Calculated properties

With PET-OMat-S (machine-learned potential), we obtain for tetragonal calcium titanium copper germanide (CaTiCu2Ge) [I-4m2, No. 119] a lowest optical phonon at the zone centre (negative if imaginary) of 120.1 cm⁻¹.
Calculations on NaCa3SbO6 [R-3c] with r2SCAN meta-GGA yield an electrons per atom (filled shells, Sb 5s) of 0.7, a band centre from the valence band top (filled shells, Sb 5s) of -7.06 eV, an electrons per atom (filled shells, Sb 5p) of 1.1, a band centre from the valence band top (filled shells, Sb 5p) of -3.86 eV, an electrons per atom (filled shells, O 2p) of 5.3 and a band centre from the valence band top (filled shells, O 2p) of -1.58 eV.
Calculations on monoclinic lead tetragermanate (PbGe4O9) [C2, No. 5] (+1.2% axial strain in the [100] direction) with GGA-PBEsol yield an electron effective mass of 1.36 m_e.
With r2SCAN meta-GGA, we obtain for tetragonal lanthanum palladium zinc germanide (La2Pd3ZnGe4) [P-4m2, No. 115] a plasma frequency of 4.56 eV, a rms Fermi velocity of 6.50 ×10⁵ m/s, a resistivity times mean free path of 16.1 ×10⁻¹⁶ Ω m², a lowest plasma frequency of 3.21 eV, a highest plasma frequency of 5.10 eV and a resistivity times mean free path along best axis of 13.1 ×10⁻¹⁶ Ω m².
Calculations on tetragonal hafnium lead germanide (Hf4PbGe) [I422, No. 97] with MACE-MPA-0 (machine-learned potential) yield a shear modulus (Hill average) of 57.65 GPa, a Young's modulus (Hill average) of 148.9 GPa, an elastic constant C11 of 189.5 GPa, an elastic constant C12 of 101.6 GPa, an elastic constant C13 of 73.67 GPa and an elastic constant C33 of 196.3 GPa.
Calculations on CaMg14Zr [P-6m2] with r2SCAN meta-GGA yield a volume of 24 Å³/atom.
With r2SCAN + spin-orbit coupling, we obtain for n-type conduction in monoclinic bismuth oxide a Seebeck coefficient at 300 K (doping 1e+18 per cm³) of -532 μV/K, a Seebeck coefficient at 300 K (doping 1e+19 per cm³) of -337 μV/K, a Seebeck coefficient at 300 K (doping 1e+20 per cm³) of -170 μV/K and a Seebeck coefficient at 300 K (doping 1e+21 per cm³) of -60 μV/K.
With r2SCAN+rVV10 with HSE06 band edges, we obtain for Sc2S3(111) grown on LaCuO2(11-20) a valence offset (film less substrate) of -0.0863 eV and a conduction offset (film less substrate) of -1.97 eV.
With r2SCAN+rVV10, we obtain for the (100) surface of IO2F [P212121] (ending in F over I and O) a surface energy of 0.4 J/m2.
Calculations on interstitial S in SbPS4 [P-1] with HSE06 hybrid DFT (remark: further charges may be stable) yield a transition level above valence band (+2/0) of 0.73 eV, a transition level below conduction band (+2/0) of 2.01 eV, a transition level above valence band (0/-2) of 1.94 eV and a transition level below conduction band (0/-2) of 0.81 eV.
Calculations on cubic intermetallic BaGa4Sn12 [Im-3, No. 204] with r2SCAN meta-GGA yield a nearest neighbours (Ga–Sn) of 2.81 Å and a nearest neighbours (Ba–Sn) of 3.77 Å.
Calculations on amorphous Te39Ge30Sb19Sn12 with r2SCAN+rVV10 (remark: a learned potential made the glass; this method failed its lab check; its conductivities tend to be low) yield a Allen-Feldman thermal conductivity at 300 K of 0.163 W/(m K) and a thermal diffusivity at 300 K of 0.127 mm²/s.
With r2SCAN meta-GGA, we obtain for Zr 3d core electrons in ordered Hf0.5Zr0.5O2 [Cmmm, No. 65] (reference: zirconium, in space group 194) a binding energy from the valence band top of 179.81 eV, a binding energy shift of 1.01 eV, an initial state part of the shift of -1.23 eV and a screening part of the shift of 2.24 eV.
With r2SCAN meta-GGA, we obtain for trigonal KAg3Cd(CN)6 [P312, No. 149] an electron density of states mass of 0.75 m_e, an effective density of conduction states at 300 K of 1.6e+19 per cm³, a distance to the next conduction band of 1.14 eV, a hole mass of 1.8 m_e, a hole density of states mass of 2.6 m_e and an effective density of valence states at 300 K of 1.1e+20 per cm³.
Calculations on rhombohedral tetratin triphosphide (Sn4P3) [R-3m, No. 166] with r2SCAN meta-GGA yield a mean phonon frequency (Sn) of 96 cm-1 and a mean phonon frequency (P) of 214 cm-1.
With r2SCAN+rVV10, we obtain for monoclinic silver tin telluride (Ag2SnTe2) [C2/c, No. 15] a field gradient Vzz (Ag) of 11.8 ×10²¹ V/m², a field gradient's asymmetry (Ag) of 0.51, a field gradient Vzz (Sn) of -6.90 ×10²¹ V/m² and a field gradient's asymmetry (Sn) of 0.70.
With r2SCAN with HSE06 band edges, we obtain for C on the N site in monoclinic barium azide (Ba(N3)2) [P2_1/m, No. 11] (site multiplicity 2, Wyckoff letter e, coordinates 0.35 0.25 0.89) a unpaired electrons (charge 0) of 1 and a unpaired electrons (charge -1) of 0.00.
Calculations on orthorhombic potassium nickel arsenide (K2NiAs2) [Cmcm, No. 63] with r2SCAN and r2SCAN+rVV10 yield a static dielectric constant of 12.
With r2SCAN+rVV10, we obtain for tetragonal La3AsP2 [I4/mmm, No. 139] a band centre from the Fermi level (filled shells, As 4p) of -1.52 eV, an electrons per atom (filled shells, P 3p) of 4.0 and a band centre from the Fermi level (filled shells, P 3p) of -1.53 eV.
Calculations on CaPd6Ga12 [R-3m] with r2SCAN meta-GGA yield a quadrupole coupling size (Pd) of 16.7 MHz and a highest NQR line (Pd) of 4.43 MHz.
With GAM, we obtain for an ultrathin sheet of rhombohedral manganese platinum oxide (MnPt3O8) [R-3m, No. 166] (number of layers: 1) (remark: not the ground state; doubtful: it includes the strain energy of another functional's geometry) a formation energy of -0.4 eV/atom.
With DFT-LDA, we obtain for rhombohedral ordered Mg0.5Hg0.5O [R-3m, No. 166] (remark: doubtful: it includes the strain energy of another functional's geometry) a formation energy of -1.8 eV/atom.
With r2SCAN+rVV10, we obtain for amorphous Al2O3-doped HfO2 (4.2 mol% Al2O3) (remark: a learned potential made the glass) a density of 9.11 g/cm³.
With r2SCAN+U, we obtain for triclinic Sr2ZnNi2(PO4)4 [P1, No. 1] a field gradient Vzz (Zn) of 6.02 ×10²¹ V/m², a field gradient's asymmetry (Zn) of 0.40, a quadrupole coupling size (Zn) of 17.7 MHz and a highest NQR line (Zn) of 5.17 MHz.
Calculations on orthorhombic yttrium gallium telluride (YGaTe3) [Ama2, No. 40] with r2SCAN+rVV10 (remark: elastically unstable) yield an elastic constant (C44) of -6.1 GPa, an elastic constant (C55) of 17.8 GPa and an elastic constant (C66) of 11.0 GPa.
Calculations on the tetragonal Sr2Ca2SbBiO(100) surface [I4mm, No. 107] (9.5 Å thin film) with r2SCAN+rVV10 yield a surface electron affinity of 2.6 eV.
Calculations on the (10-1) face of monoclinic nickel oxide (Ni5O6) [C2/m, No. 12] with r2SCAN meta-GGA yield a surface energy of 0.9 J/m2.
With r2SCAN meta-GGA, we obtain for Y2RhIr3Si4 [P-4m2] a shear modulus of 111 GPa, a Young's modulus of 276 GPa, a Poisson ratio of 0.25, a density of 9.85 g/cm³, a hydrostatic bulk modulus of 181 GPa and a universal anisotropy index of 0.16.
With HSE06 hybrid DFT, we obtain for Mg on Al's site in SrAl4O7 [C2/c] (site 8f at 0.12 0.44 0.77) a transition level above valence band (0/-1) of 1.10 eV and a transition level below conduction band (0/-1) of 4.45 eV.
Calculations on tetragonal Ni6Zn2CN [P4/mmm, No. 123] with r2SCAN meta-GGA yield a nearest neighbours (Ni–C) of 1.85 Å, a nearest neighbours (Ni–N) of 1.86 Å and a nearest neighbours (Ni–Zn) of 2.63 Å.
Calculations on tetragonal Co5B2P [I4/mcm, No. 140] with r2SCAN meta-GGA yield a density of 7.89 g/cm³.
With r2SCAN meta-GGA, we obtain for cubic niobium cobalt nitride (Nb4Co2N) [Fd-3m, No. 227] a mean phonon frequency (Nb) of 188 cm-1, a mean phonon frequency (Co) of 175 cm-1 and a mean phonon frequency (N) of 521 cm-1.